Calculations on Bi₂Sb₄O₈Se [P-1] (fixed Bi₂Sb₄O₈S cell) with HSE06 yield an average nearest-neighbor distance of 2.035 Å and a Se-site bond length averaged over the 12 nearest neighbours of 3.412 Å.